Calculated properties

When BiCl₃ in C2/m, #12 is calculated with r²SCAN, the unit cell volume is 535.7 Å³ and the number of formula units Z is 4.
When PdSe2I6 in P-1 is calculated with optB86b-vdW, the unit cell volume (9 atoms) is 318.5 Å³.
We ran PET-OMat-S (machine-learned potential) on InCa₅ in C2/m, #12 and found that its unit cell volume is 452.3 Å³, its number of formula units Z is 2 and its volume per atom is 37.69 Å³.
When Zn₂GeSiP₄ in I4̄, #82 is calculated with HSE, the unit cell volume is 313.4 Å³ and the number of atoms in the cell is 16.
We ran r²SCAN on CuYBaS₃ in P2₁/m, #11 and found that its unit cell volume is 291.6 Å³, its number of atoms in the cell is 12 and its volume per atom is 24.30 Å³.
We ran GGA-PBE on Au₃Y in P6₃/mmc, #194 and found that its unit cell volume (8 atoms) is 163.4 Å³.
When Ni₂PtSi₆ in I4/mmm, #139 is calculated with r²SCAN, the unit cell volume is 251.9 Å³ and the number of formula units Z is 2.
We ran r²SCAN on OsTlCl₆ in F4̄3m, #216 and found that its unit cell volume is 943.4 Å³ and its number of formula units Z is 4.
We ran r²SCAN on Ni₃MnTi₂Sb₃ in C2, #5 and found that its unit cell volume (36 atoms) is 620.6 Å³ and its volume per atom is 17.24 Å³.
We ran MACE-MPA-0 (machine-learned potential) on MoNbN in P31m, #157 and found that its unit cell volume (9 atoms) is 116.6 Å³.
We ran HSE on Zn4TaPN6 in Cm and found that its unit cell volume (24 atoms) is 278.0 Å³.
When AuLiS in Cmcm, #63 is calculated with r2SCAN+rVV10, the unit cell volume is 233.6 Å³ and the number of formula units Z is 4.
We ran GGA-PBEsol on BiPdCa in F4̄3m, #216 and found that its unit cell volume is 300.2 Å³ and its number of formula units Z is 4.
When P₄O₇ in P2₁/c, #14 is calculated with r2SCAN+rVV10, the unit cell volume is 606.8 Å³ and the number of formula units Z is 4.
When NiCo₃Si₄ in R3, #146 is calculated with GGA-PBEsol, the unit cell volume (hexagonal axes) is 255.8 Å³ and the number of formula units Z is 3.
When SnAlNb₄ in I422, #97 is calculated with r2SCAN+SOC, the unit cell volume (Z = 2) is 222.7 Å³.
When Cu₃Ag₇ in P4/mmm, #123 is calculated with PET-OMAD-S (machine-learned potential), the unit cell volume is 150.4 Å³, the number of formula units Z is 1 and the volume per atom is 15.04 Å³.
We ran HSE on TiS in P63/mmc and found that its unit cell volume is 57.64 Å³, its number of atoms in the cell is 4 and its volume per atom is 14.41 Å³.
We ran GGA-PBEsol on TiSi₂O₆ in C222, #21 and found that its unit cell volume is 284.5 Å³ and its number of atoms in the cell is 18.
We ran r²SCAN on Ga₄In₄AsP₇ in Pm, #6 and found that its unit cell volume (16 atoms) is 371.2 Å³.
When BiAg₅F₈ in C2/m, #12 is calculated with r²SCAN, the unit cell volume is 453.3 Å³ and the number of formula units Z is 2.
When Pd₆IrNi in Fm3̄m, #225 is calculated with r²SCAN, the unit cell volume (Z = 4) is 460.5 Å³.
When CuLaBaBO₅ in P4bm, #100 is calculated with r²SCAN, the unit cell volume (18 atoms) is 233.5 Å³.
When Ni₂Ba₂GeP in C2/m, #12 is calculated with r²SCAN, the unit cell volume (Z = 4) is 570.2 Å³.
We ran r2SCAN+rVV10 on ScRhTe in F-43m and found that its unit cell volume is 244.7 Å³, its number of formula units Z is 4 and its volume per atom is 20.39 Å³.
We ran PET-OMat-S (machine-learned potential) on Al₄GaN₂As₃ in I4̄m2, #119 and found that its unit cell volume (Z = 2) is 346.4 Å³.
When InZnScO₄ in R3m, #160 is calculated with MACE-MPA-0 (machine-learned potential), the unit cell volume (hexagonal axes) is 275.0 Å³, the number of atoms in the cell is 21 and the volume per atom is 13.10 Å³.
We ran SOGGA11 on WSi3O8 in C222 and found that its unit cell volume (Z = 2) is 231.4 Å³.
When SnTiS₄ in P3m1, #156 is calculated with PBE+D3(BJ), the unit cell volume (6 atoms) is 124.0 Å³.
When HoThNi2 in Amm2 is calculated with r²SCAN, the unit cell volume is 162.5 Å³, the number of formula units Z is 2 and the volume per atom is 20.31 Å³.
We ran GGA-PBEsol on Pb₃Rh₄Y₄Si in I4mm, #107 and found that its unit cell volume (24 atoms) is 515.9 Å³.
We ran r2SCAN+rVV10 on UYK₂Se₄ in P2/m, #10 and found that its unit cell volume is 235.9 Å³ and its number of formula units Z is 1.